DFT results

When Ba2C2Te (C2/m, #12) is calculated with WC, the theoretical direct gap Eg,dir is 2.074 eV. We ran r2SCAN+rVV10 on ordered Sn0.75Si0.25C (P-6m2, #187) and found that its ρ_calc is 5.724 g/cm3, its average nearest-neighbor distance is 2.054 Å, its a is 3.511 Å, its unit cell dimension c is 11.75 Å and its mean distance between the tin site and the 3 closest atoms is 2.112 Å. When phosphorus replacing silicon (site 1 of 8) in GeSi8C (R3m, #160) (1-in-32 replacement) is calculated with HSE06, the ΔE_sub is -0.46 eV. When AlRu6Sc5 (Immm, #71) is calculated with r²SCAN, the average net Bader charge per Sc atom is 1.48 e, the average net Bader charge per Ru atom is -1.50 e and the average net Bader charge per Al atom is 1.59 e. We ran r2SCAN+rVV10 on the (021) surface of Ag3SbTe4 (C2/m) (ending in Te over Ag3SbTe2) and found that its Te surface-atom displacement along the outward normal, referenced to the slab center is -0.40 Å. When a neutral platinum-site vacancy (site 1 of 4) in ZnPt7Ca2P3 (I-4m2, #119) (simulation box of 26 atoms) is calculated with rev-vdW-DF2, the average DOS within approximately ±0.4 eV of the Fermi level is 0.351 states/eV per atom. When Mn2WNb (Fm-3m, #225) is calculated with PBEsol, the average DOS within approximately ±0.4 eV of the Fermi level is 1.269 states/eV per atom. When AlFe3V2 (P4/mmm, #123) is calculated with PET-OMat-S (machine-learned potential), the ΔEf is -0.29 eV/atom. When AlLa2Ca (P4/mmm, #123) is calculated with r²SCAN, the ρ_calc is 4.08 g/cm3. We ran r2SCAN+rVV10 on BaSnO3(100) with a Rb2Se(111) overlayer and found that its separation work is 0.743 J/m2, its smallest cross-interface atomic separation is 2.62 Å and its potential step due to the interface dipole is -1.74 eV. When ScSbO4 (Cmmm, #65) is calculated with r²SCAN, the average vibrational frequency of the scandium atoms is 289 cm^-1, the average vibrational frequency of the antimony atoms is 236 cm^-1 and the average vibrational frequency of the oxygen atoms is 461 cm^-1. We ran r²SCAN on In2Au6Ca (C2/m, #12) and found that its absolute value of eQV_zz/h at the indium nucleus is 125 MHz and its highest-frequency In NQR line is 19.6 MHz.